First-principles data

PBEsol+DMFT predicts that Zr₂CrMn₂Fe [C2/m, monoclinic] has an electronic heat capacity coefficient γ of 70.14 mJ/(mol K²).
r2SCAN meta-GGA gives Ca3Ga4O9 [Cmm2] a vibrational entropy (50 K) of 19 J/(mol K), a vibrational entropy (100 K) of 80 J/(mol K), a vibrational entropy (200 K) of 213 J/(mol K), a vibrational entropy (298 K) of 323 J/(mol K), a vibrational entropy (600 K) of 563 J/(mol K) and a vibrational entropy (1000 K) of 757 J/(mol K).
r2SCAN+rVV10 predicts that Li₂Cu₂NpTe₄ [C2/m, monoclinic] has an energy above hull of 67 meV/atom, a cohesive energy of 3.69 eV/atom, a states at Fermi level of 0.30 per eV per atom, an unenhanced Sommerfeld coefficient of 6.30 mJ/(mol K²), a density of 6.46 g/cm³ and a formation energy with spin-orbit coupling of -0.737 eV/atom.
PBEsol+DMFT predicts that VFe₂Ni₂ [C2/m, monoclinic] (remark: not the ground state) has an electronic heat capacity coefficient γ of 35.680 mJ/(mol K²).
r2SCAN meta-GGA gives Sc₂CrGaC [P4/mmm, tetragonal] an energy above hull of 45 meV/atom, a cohesive energy of 4.95 eV/atom, a states at Fermi level of 0.44 per eV per atom, an unenhanced Sommerfeld coefficient of 5.20 mJ/(mol K²) and a density of 4.65 g/cm³.
DFT (PBEsol) predicts that elemental rhodium (Rh) [R3̄m, rhombohedral] has an entropy at 298.15 K of 31.54 J/(mol K). Measurements on Rh (fcc, Fm-3m) find a standard entropy of 31.8 J/(mol K) (298 K).
PBEsol+DMFT gives paramontroseite VO2 [Pnma] an electronic heat capacity coefficient γ of 27.654 mJ/(mol K²).
PBEsol+DMFT predicts that RbRh3O6 [C2/m] has an electronic heat capacity coefficient γ of 27.95 mJ/(mol K²).
r2SCAN meta-GGA gives EuCrTeO₆ [P3̄1c, trigonal] a vibrational entropy (50 K) of 11.7 J/(mol K), a vibrational entropy (100 K) of 41.4 J/(mol K), a vibrational entropy (200 K) of 108.0 J/(mol K), a vibrational entropy (298 K) of 167.4 J/(mol K), a vibrational entropy (600 K) of 300.6 J/(mol K) and a vibrational entropy (1000 K) of 409.5 J/(mol K).
r2SCAN meta-GGA predicts that Ba₅Nb₃O₃F₂₀ [P6₃/m, hexagonal] has an isochoric heat capacity (50 K) of 177 J/(mol K), an isochoric heat capacity (100 K) of 363 J/(mol K), an isochoric heat capacity (200 K) of 567 J/(mol K), an isochoric heat capacity (298 K) of 657 J/(mol K), an isochoric heat capacity (600 K) of 738 J/(mol K) and an isochoric heat capacity (1000 K) of 760 J/(mol K).
PET-OMAD-S (machine-learned potential) gives SrSO4 [I41/amd] a lowest optical phonon at the zone centre (negative if imaginary) of 74.24 cm⁻¹, a mean linear thermal expansion coefficient at 300 K of 10.82 10⁻⁶/K, a thermal expansion coefficient across the c axis at 300 K of 10.52 10⁻⁶/K, a thermal expansion coefficient along the c axis at 300 K of 11.43 10⁻⁶/K, a mean Grüneisen parameter at 300 K of 1.001 and a heat capacity at constant pressure at 300 K of 102.90 J/(mol K). As measured, SrSO4 (Pnma) has a heat capacity of 25.76 cal/(mol K) (298 K).
PET-OMAD-S (machine-learned potential) gives BaCaTe₂ [R3̄m, rhombohedral] an entropy at 298.15 K of 182.44 J/(mol K).
r2SCAN meta-GGA predicts that CaIr(BO3)2 [R-3] has a vibrational entropy (50 K) of 8 J/(mol K), a vibrational entropy (100 K) of 33 J/(mol K), a vibrational entropy (200 K) of 93 J/(mol K), a vibrational entropy (298 K) of 148 J/(mol K), a vibrational entropy (600 K) of 278 J/(mol K) and a vibrational entropy (1000 K) of 392 J/(mol K).
r2SCAN meta-GGA predicts that V₃Rh₄Cu [Pmma, orthorhombic] has an energy above hull of 39 meV/atom, a cohesive energy of 5.31 eV/atom, a states at Fermi level of 0.57 per eV per atom, an unenhanced Sommerfeld coefficient of 10.80 mJ/(mol K²) and a density of 9.83 g/cm³.
r2SCAN meta-GGA predicts that Pd₅Au₆Zn [Immm, orthorhombic] has an energy above hull of 29 meV/atom, a cohesive energy of 3.72 eV/atom, a states at Fermi level of 0.31 per eV per atom, an unenhanced Sommerfeld coefficient of 8.6 mJ/(mol K²), a density of 15.32 g/cm³ and a formation energy with spin-orbit coupling of -0.186 eV/atom.
r2SCAN meta-GGA gives HfZr₅Ru₄ [P4/mmm, tetragonal] an energy above hull of 46 meV/atom, a cohesive energy of 6.56 eV/atom, a states at Fermi level of 0.44 per eV per atom, an unenhanced Sommerfeld coefficient of 10.4 mJ/(mol K²), a density of 9.41 g/cm³ and a formation energy with spin-orbit coupling of -0.560 eV/atom.